Computed values

formula & symmetry & functional & result \\
\hline
LaC9 & P-3m1 & r2SCAN+rVV10 & magnetic moment 0.00 μB/formula unit \\
gallium sesquiselenide & C2/m & r2SCAN+D4 & total spin moment 0.00 μB per formula unit \\
Zr2B2S & R-3m & DFT-PBEsol & total magnetic moment per formula unit 0.00 μB \\
Bi$_{31}$OsO$_{32}$Se$_{16}$ & P4mm & DFT (r2SCAN) & magnetic moment per formula unit 0.00 μB \\
Lu3ZrN4 & Cmmm & DFT (r2SCAN) & total magnetic moment 0.00 μB per formula unit \\
MgSc$_6$C$_2$O$_6$ & Fmmm & DFT (r2SCAN) & magnetic moment 0.00 μB/formula unit \\
Zn$_2$SnSeSCl$_4$ & Pmm2 & r2SCAN+rVV10 & net magnetic moment 0.00 μB/formula unit \\
CsRbPuO$_3$ & C2/c & DFT (r2SCAN) & magnetic moment per formula unit 4.00 μB \\